Simulation summary

## Ge6SiO8(110) (F-43m, No. 216)
r²SCAN+rVV10 results
remark: the crystal distorts in a learned potential
surface semilocal EA: 3.71 eV
E_vac − E_VBM (semilocal DFT): 6.38 eV